Computed values

1. MnRuNiAl (F-43m): PET-OMat-S (machine-learned potential) unit cell volume (Z = 4) 206.1 Å³
2. Zr3MnO (Pm-3m): DFT-PBEsol unit cell volume (5 atoms) 84.12 Å³
3. D024 TiPd₃ (P6₃/mmc): DFT-PBE unit cell volume (16 atoms) 241.9 Å³, volume per atom 15.12 Å³
4. Nb₇Fe₈Sb₈ (F4̄3m): DFT-r2SCAN unit cell volume (Z = 4) 1678 Å³, volume per atom 18.24 Å³
5. MgAuP (P6̄2m): DFT (LDA) unit cell volume (9 atoms) 151.2 Å³
6. NbVF₆ (I4/mmm): DFT-HSE06 unit cell volume (16 atoms) 264.5 Å³
7. HfZrRu₂As₂ (P4̄m2): PET-OMAD-S (machine-learned potential) unit cell volume 109.7 Å³, number of formula units Z 1
8. Zr₂Ti₂CoIrSi₄ (C222): HSE12s unit cell volume (Z = 2) 314.0 Å³, volume per atom 15.70 Å³
9. KNaTaNbO₆ (Pmmm): SevenNet-0 (machine-learned potential) unit cell volume 129.9 Å³, number of formula units Z 1
10. SrTa₂H₇ (Fd3̄m): DFT-r2SCAN unit cell volume (80 atoms) 737.6 Å³
11. TiCu8 (I4/mmm): r²SCAN+D3(BJ)-ATM unit cell volume 214.2 Å³, number of formula units Z 2
12. ZnBe₃Te₄ (P4̄3m): DFT-r2SCAN unit cell volume 192.8 Å³, number of formula units Z 1
13. hexagonal lanthanum tribromide: DFT-r2SCAN unit cell volume 255.1 Å³, number of atoms in the cell 8
14. Sr2Au4Zn3Ga (P-4m2): DFT-r2SCAN unit cell volume 213.0 Å³, number of atoms in the cell 10, volume per atom 21.30 Å³
15. HfNb (Fd3̄m): HSE12s unit cell volume (16 atoms) 322.1 Å³, volume per atom 20.13 Å³
16. MnNi₅Sb₂ (P4/nmm): DFT-PBE unit cell volume 223.2 Å³, number of atoms in the cell 16, volume per atom 13.95 Å³
17. MgMnIr₂ (R3̄m): DFT-HSE06 unit cell volume (hexagonal axes) 171.8 Å³, number of formula units Z 3
18. ZrTaNb₂N₄ (P4mm): DFT-PBEsol unit cell volume (Z = 1) 86.38 Å³
19. LaCoO₃ (lanthanum cobaltate) (P1̄): r²SCANh unit cell volume (Z = 2) 113.5 Å³, volume per atom 11.35 Å³
20. InGaPSb (Pmm2): DFT-PBEsol unit cell volume 107.4 Å³, number of formula units Z 1, volume per atom 26.84 Å³
21. Mn2Co3Ge (P-3m1): DFT-r2SCAN unit cell volume (6 atoms) 68.94 Å³
22. Mg₂BiSbO₆ (R3̄): DFT-HSE06 unit cell volume (hexagonal axes, 30 atoms) 376.6 Å³, volume per atom 12.55 Å³
23. TlH₃Br₄ (R3̄c): r²SCAN+rVV10 unit cell volume (hexagonal axes, 48 atoms) 1175 Å³
24. Sr2CaLaIr (P4/mmm): revTPSS unit cell volume 198.7 Å³, number of formula units Z 1, volume per atom 39.73 Å³